Computed values

RbZnScBr6 (P312, #149) | r²SCAN+SOC | band gap E_g including spin-orbit coupling (r2SCAN) 3.23 eV